Computed values

PBEsol run on hexagonal Mg5Si3 (P63/m) finished: cell volume V = 918.7 Å³, number of formula units Z = 6
PET-MAD-S 1.6 (machine-learned potential) run on orthorhombic AlGaNSb (Pmm2) finished: volume of the conventional unit cell = 72.98 Å³, number of formula units Z = 1
HSE06 run on Mg2GaSn (I4/mmm) finished: unit-cell volume = 170.6 Å³, number of atoms in the cell = 8
r²SCAN run on tetragonal Ag2Mg9Ba (I41/amd) finished: unit cell volume = 1152 Å³, number of atoms in the cell = 48
GAM run on monoclinic Al4GaInSb6 (Cm) finished: unit cell volume = 771.0 Å³, number of atoms in the cell = 24, volume per atom = 32.12 Å³
r²SCAN+U run on orthorhombic MoRuF6 (Imma) finished: unit-cell volume (Z = 4) = 619.2 Å³, volume per atom = 19.35 Å³
r²SCAN run on tetragonal RhMnGe4 (I4/mcm) finished: unit cell volume (Z = 4) = 390.7 Å³
PBE run on orthorhombic GeZrO3 (Amm2) finished: volume of the unit cell (Z = 2) = 145.5 Å³
r²SCAN run on Li2TiWO6 (Pc) finished: unit-cell volume (Z = 2) = 208.2 Å³
mBEEF run on tetragonal InSb (P42/mnm) finished: volume of the conventional unit cell (8 atoms) = 296.5 Å³
r²SCAN+rVV10 run on H3PO2 (C2) finished: unit cell volume (12 atoms) = 135.6 Å³, volume per atom = 11.30 Å³
HSE06 run on Ba2AgAuAs2 (P-3m1) finished: volume of the unit cell (12 atoms) = 333.0 Å³, volume per atom = 27.75 Å³